DFT results

compound; space group; theory; cell volume V (Z = 1) [Å³]
tetragonal RhTl; P4/mmm, No. 123; r2SCAN+rVV10; 34.96